{"compound": "Cs4Rb2SbP", "space_group": "P-6m2", "method": "PET-MAD-S 1.6 (machine-learned potential)", "bulk modulus B0 [GPa]": 11}
{"compound": "CdZnTe2(001) [zincblende (100)] grown on thulium oxyiodide (001)", "method": "r2SCAN+rVV10", "W_sep [J/m²]": 0.195, "shortest interatomic distance across the interface [Å]": 3.60, "interface dipole Δ [eV]": 0.233}
{"compound": "Na2InIrS4", "space_group": "P4122", "method": "r²SCAN", "volume [A^3/atom]": 19.1}
{"compound": "Na5VO5", "space_group": "#57", "method": "r2SCAN shifted to the HSE06 gap", "direct optical absorption onset E_onset at 1 μm⁻¹ [eV]": 3.70, "computed energy difference ΔE (absorption onset minus band gap) [eV]": 0.02, "direct optical absorption onset E_onset at 10 μm⁻¹ [eV]": 3.80, "direct contribution to the absorption coefficient at 589 nm [per μm]": 0.00, "ideal solar cell efficiency for a 0.5 μm thick absorber with direct absorption only [%]": 0.6}
{"compound": "Y2AuGe", "space_group": "Amm2", "method": "PET-OMat-S (machine-learned potential)", "softest optical mode frequency at q = 0 (negative if unstable) [cm^-1]": 77.05}
{"compound": "CaNiCu2", "space_group": "#166", "method": "r²SCAN", "main component Vzz of the EFG tensor at Ca [×10²¹ V/m²]": -3.57, "Ca quadrupolar asymmetry parameter ηQ": 0.00, "Ca NQCC (absolute value) [MHz]": 3.52, "position of the highest-frequency peak in the calcium NQR spectrum [MHz]": 0.754, "main component Vzz of the EFG tensor at Ni [×10²¹ V/m²]": 0.86, "Ni quadrupolar asymmetry parameter ηQ": 0.00}
{"compound": "Rb2AsF6", "space_group": "#225", "method": "r²SCAN", "As NQCC (absolute value) [MHz]": 0.084, "position of the highest-frequency peak in the arsenic NQR spectrum [MHz]": 0.042, "main component Vzz of the EFG tensor at F [×10²¹ V/m²]": 13.2, "F quadrupolar asymmetry parameter ηQ": 0.00}
{"compound": "RbZn4(BO3)3", "space_group": "P2/c", "system": "interstitial Zn", "method": "r2SCAN with HSE06 band edges", "remark": "further charges may be stable", "no-phonon line energy for hole trapping by the defect in charge state 0 [eV]": 3.12, "dFC (hole capture, initial charge state 0) [eV]": 1.73, "mean phonon energy ħω for hole capture at q = 0 [meV]": 46, "classical barrier for nonradiative hole capture in charge state 0 [eV]": 0.28, "emission peak energy for radiative hole capture in charge state 0 [eV]": 1.39, "FWHM at 300 K of the luminescence from hole capture by a centre of charge 0 [eV]": 0.79}
{"compound": "CaIrGe2", "space_group": "#63", "method": "r²SCAN", "elastic constant C44 [GPa]": 33.5, "elastic constant C55 [GPa]": 23.2}
{"compound": "olivine-type Mg2SnS4", "system": "N substituting for S (NS), growth environment most conducive to this defect, lattice site 4c (0.41, 0.25, 0.3)", "method": "r2SCAN with HSE06 band edges", "E_f(q = +3, EF = E_VBM) [eV]": 1.73, "E_f(q = +2, EF = E_VBM) [eV]": 2.93, "E_f(q = +1, EF = E_VBM) [eV]": 3.46, "E_f(q = 0, EF = E_VBM) [eV]": 3.53, "E_f(q = -1, EF = E_VBM) [eV]": 4.38}
{"compound": "La2CoSnO6", "space_group": "#14", "method": "r2SCAN+U", "modulus of rigidity [GPa]": 63.6, "modulus of elasticity in tension [GPa]": 168, "Poisson ratio (ν)": 0.32, "density [g cm⁻³]": 6.97, "bulk modulus B [GPa]": 156, "A^U": 0.15}
{"compound": "Ca4DyO(BO3)3", "space_group": "#8", "method": "r²SCAN", "NLO coefficient d_powder [pm/V]": 1.46, "d_max for E(2ω) ∥ E(ω) [pm/V]": 2.18, "Miller's rule coefficient Δ [pm/V]": 0.175}